compound & symmetry & system & method & remark & result \\
\hline
La3O12Si2Y2 & No. 12 & - & GGA-PBEsol & - & calculated band gap 0.0 eV \\
BaIn3Sr3 & No. 166 & - & r²SCAN & - & dip position in the reflection spectrum 540 nm; reflectivity at the dip wavelength 40 % \\
CaOsO3 & Pnma & - & HSE & - & calculated band gap 0.2 eV \\
B4Ir5Y2 & No. 69 & - & GGA-PBEsol & - & shear modulus of elasticity 121 GPa; Young modulus 309 GPa \\
AgCuIn2Se2Te2 & C2 & Sb substituting for Te, 1 in 8 & r²SCAN & - & a-axis lattice constant 8.629 Å; lattice parameter b 12.33 Å; unit-cell parameter c 6.138 Å; average nearest-neighbor distance at the 4-coordinate dopant site 2.695 Å; atomic volume change ΔΩ/Ω0 -0.219 % \\
F6NaRbSn & No. 163 & - & r²SCAN & - & E_form -2.9 eV per atom \\
Al7Cu10 & No. 12 & - & r²SCAN & - & intraband plasma frequency 5.25 eV; square root of the mean-square Fermi velocity 8.43 ×10⁵ m/s; ρ·λ 16.2 ×10⁻¹⁶ Ω m²; lowest plasma frequency ωp 4.26 eV; largest principal plasma frequency 5.99 eV; resistivity–mean free path product along the best axis 12.6 ×10⁻¹⁶ Ω m² \\
Al4Ni2ScZr & No. 38 & - & r²SCAN & - & electronic density of states at the Fermi level N(EF) 0.24 per eV per atom \\
HfO4Sn & No. 31 & Ta replacing Hf, 1 in every 4 substituted & WC & - & calculated widest band gap in the vicinity of the Fermi level 2.111 eV; calculated gap between the highest occupied and lowest unoccupied levels 0.000 eV \\
ScAs on BP(001) & - & - & r²SCAN with HSE06 band edges & this method failed a lab check: a barrier's change between two contacts on one III–V crystal; this method failed a lab check: a barrier's change between two nitrides or other such compounds on Si or Ge & φBn 1.03 eV; φBp 0.913 eV \\
Cs2F12Fe3Zn & No. 12 & - & r²SCAN+U & - & principal EFG component Vzz at the Cs site -1.00 ×10²¹ V/m²; Cs quadrupolar asymmetry parameter ηQ 0.98; magnitude of CQ(Cs) 0.083 MHz; maximum cesium nuclear quadrupole resonance (NQR) frequency 0.016 MHz; principal EFG component Vzz at the Zn site -2.58 ×10²¹ V/m²; Zn quadrupolar asymmetry parameter ηQ 0.39 \\
Cu9Zn2 & C2/m & - & vdW-DF-cx & - & density of states N(E) averaged over approximately EF ± 0.4 eV 0.285 states/eV per atom \\
ordered In0.6Ga0.4P & No. 44 & neutral Ga on the P site (site 1 of 3), periodic cell with 30 atoms & CAM-B3LYP & doubtful: the moment doesn't fit the electron count, so bands are partly filled on this k-mesh & calculated widest band gap in the vicinity of the Fermi level 0.616 eV; calculated gap between the highest occupied and lowest unoccupied levels 0.000 eV; cell spin magnetic moment 1 μ_B; maximum local spin moment 0.126 μ_B \\
CsDyMgCl6 & P312 & - & r²SCAN+rVV10 & 4f levels left out & hull distance 43 meV atom⁻¹; calculated density 2.99 g/cc \\
ordered Ga0.75Al0.25N & No. 38 & +1.5% [001] uniaxial strain & r²SCAN & - & a-axis lattice constant 3.146 Å; lattice parameter b 6.294 Å; unit-cell parameter c 9.069 Å; calculated density 5.403 g/cc; average nearest-neighbor distance 1.921 Å; d_min(Al–first shell) 1.897 Å \\
Ca2CuPt3Si4 & No. 115 & - & r²SCAN & - & ε′(633 nm) -11; dielectric loss factor ε″ at 633 nm wavelength 12 \\